First-principles data

* CoVO₄ [Cmcm], at 600 K: r2SCAN+U 50% thermal conductivity accumulation frequency at 100 nm grain size 126 cm^-1, 90% thermal conductivity accumulation frequency at 100 nm grain size 314 cm^-1
* NdGaO3 [Pnma], at 600 K: DFT (r2SCAN) 50% thermal conductivity accumulation frequency at 100 nm grain size 73 cm^-1, 90% thermal conductivity accumulation frequency at 100 nm grain size 379 cm^-1
* Ag₂In₂Te₃S [C2], at 300 K: r2SCAN+rVV10 50% thermal conductivity accumulation frequency at 100 nm grain size 27 cm^-1, 90% thermal conductivity accumulation frequency at 100 nm grain size 76 cm^-1
* Sr2YSbO6 [P21/c], at 300 K: DFT (r2SCAN) 50% thermal conductivity accumulation frequency at 100 nm grain size 68 cm^-1, 90% thermal conductivity accumulation frequency at 100 nm grain size 228 cm^-1